Computed values

We ran LDA+SOC on Be5Zr (space group P6/mmm) and found that its DOS near EF (about ±0.2 eV) is 0.291 states/eV per atom.
We ran mBEEF on AuCu5 (space group Cmmm) and found that its DOS near EF (about ±0.2 eV) is 0.287 states/eV per atom.
We ran N12 on Zr₄B₂TeSe (space group P6̄m2, hexagonal) and found that its DOS near EF (about ±0.2 eV) is 0.512 states/eV per atom.
When AgLaCoAl2 (space group P4/mmm) is calculated with PBEsol+SOC, the DOS near EF (about ±0.2 eV) is 0.603 states/eV per atom.